Compound; Space group; Functional; Result
BaCaCuF₇; P2₁/c; DFT-r2SCAN; "elastic constant C44 29.9 GPa; elastic constant C55 22.8 GPa; elastic constant C66 31.5 GPa; elastic constant C15 7.9 GPa; elastic constant C25 -5.6 GPa; elastic constant C35 1.5 GPa"
Nb₂P₅; Pnma; DFT-r2SCAN; "elastic constant C11 296 GPa; elastic constant C12 109 GPa; elastic constant C13 80.3 GPa; elastic constant C22 208 GPa; elastic constant C23 71.0 GPa; elastic constant C33 320 GPa"